Computed values

r²SCAN predicts that Er2O4Sr [Pnma] (remark: 4f levels left out) has an E above hull of 0.0 meV atom⁻¹ and a calculated density of 8.13 g cm⁻³. HSE gives cubic B7BrMg3O13 boracite a calculated smallest direct gap of 7.91 eV and a calculated electronic band gap Eg with SOC included of 7.90 eV. r2SCAN+U gives Cu2La4MoO12Zn [C2/m] an enthalpy of formation of -2.68 eV per atom. r²SCAN gives Cs3O4Os [I4/mmm] a volume per atom of 23.2 Å^3/atom. r²SCAN gives BeCd2O3 [Cmc21] (remark: signs depend on the cell's orientation) a Pockels coefficient r33 of -3.25 pm/V, a Pockels coefficient r13 of 2.40 pm/V, a Pockels coefficient r51 of 1.69 pm/V, a Pockels coefficient r23 of 0.96 pm/V and a Pockels coefficient r42 of 0.58 pm/V. r2SCAN+U gives F6MoSr [C2/m] an enthalpy of formation of -3.31 eV per atom. r2SCAN+rVV10 gives VSb2Se4 [C2/m] an average on-site force constant of V of 118 N/m, an average on-site force constant of Sb of 104 N/m and an average on-site force constant of Se of 95 N/m. G0W0+BSE predicts that As2BaO11Ta2 [R-3m] has a binding energy Eb of the lowest-energy direct exciton of 0.633 eV, an EX (lowest bright state) of 4.698 eV and a BSE refractive index at 589 nm of 1.929. r²SCAN predicts that BaGeO6Te [P312] (calculated at 300 K) has a 50% thermal conductivity accumulation frequency of 72 1/cm and a 90% thermal conductivity accumulation frequency of 272 1/cm. EAM (force field) predicts that L12 Pt3Zr (+1.5% (001) biaxial strain) has a softest optical mode frequency at q = 0 (negative if unstable) of 61.63 1/cm. r²SCAN gives Cu2Ge [I4/mmm] a 450 nm reflectance of 58 %, a 550 nm reflectance of 61 %, a 633 nm reflectance of 63 % and a 650 nm reflectance of 64 %. r²SCAN gives PdPtSi2 [P21/m] a modulus of rigidity (G) of 75.9 GPa, a Young's modulus E of 199 GPa, a Poisson's ratio σ of 0.31, a calculated density of 9.94 g cm⁻³, a bulk modulus of 174 GPa and an A^U of 0.36. r²SCAN predicts that NTi3Zn [Cmcm] has a modulus of rigidity (G) of 106 GPa and a Young's modulus E of 260 GPa. r²SCAN gives CoCuH6Na2 [P-3m1] a volume per atom of 10.1 Å^3/atom. r2SCAN+rVV10 shifted to the HSE06 gap gives CsLiUSe3 [Cmcm] a calculated absorption onset energy minus bandgap of 0.12 eV, an optical absorption edge at 10 μm⁻¹ (direct transitions only) of 2.77 eV, a direct absorption coefficient at 589 nm of 0.00 per μm and a photovoltaic efficiency limit of a 0.5 μm film from direct optical transitions of 8.7 %. r²SCAN gives B2Fe3Ni [Fmm2] an ε2^inter(0.5 eV) of 49, an ε2^inter(0.75 eV) of 55, an ε2^inter(1 eV) of 42, an ε2^inter(1.25 eV) of 32, an ε2^inter(1.5 eV) of 28 and an ε2^inter(2 eV) of 21. r2SCAN+rVV10 gives Nd2S2Te [P-3m1] (calculated at 600 K) a phonon thermal conductivity in the a direction inside one 100 nm grain of 1.4 W/m·K, a phonon thermal conductivity in the b direction inside one 100 nm grain of 1.4 W/m·K and a c-axis κph within one 100 nm crystallite of 1.7 W/m·K. r²SCAN gives CsCl-type TcTi a Ti 3d PDOS at EF (states/eV/Ti atom) of 0.59 and a Tc 4d PDOS at EF (states/eV/Tc atom) of 0.67. r2SCAN+U predicts that F5MgMn [P21/c] has a magnitude of CQ(Mn) of 44.1 MHz and a max. NQR freq. (Mn) of 13.2 MHz. r²SCAN predicts that the 119Sn Mössbauer spectrum of BaCa2Sn [Cmcm] has a Sn Mössbauer isomer shift with respect to CaSnO3 or SnO2 of 1.83 mm/s, a ΔEQ(Sn) of 0.47 mm/s, a tin electric field gradient (Vzz) of -5.61 ×10²¹ V/m² and an electric field gradient asymmetry η at the tin nucleus of 0.22. r²SCAN gives Au2Ba2PSn [P-6m2] a volume per atom of 29.1 Å^3/atom. r²SCAN gives CuPd2Sr2 [Immm] an ε2^inter(3 eV) of 8.9 and an ε2^inter(5 eV) of 4.9. rev-vdW-DF2 gives As2SSe2 [R-3m] (ε = +2.4% along [11-20], all other strain components zero) a calculated minimum direct band gap of 0.241 eV. r²SCAN predicts that ZnGaBi [F-43m] has an absorption cross section per unit volume of a small sphere in water from 400 to 700 nm of 11 μm²/μm³ and an absorption cross section per unit volume of a small sphere in water from 700 to 1350 nm of 1.6 μm²/μm³.